We ran r2SCAN on CaRhIrGa2 (P4/nmm) and found that its n(Ga 4p) per atom summed over filled states is 2.2 and its band center ε_4p − E$_F$ of occupied Ga states is -3.25 eV.
When Zr vacancy in HfZrO4 (Cmmm) is calculated with r²SCAN with HSE06 band edges, the (+1/0) thermodynamic transition level above the valence band edge is 0.89 eV, the (+1/0) thermodynamic transition level below the conduction band edge is 4.41 eV, the (0/−1) thermodynamic transition level above the valence band edge is 1.22 eV and the (0/−1) thermodynamic transition level below the conduction band edge is 4.08 eV.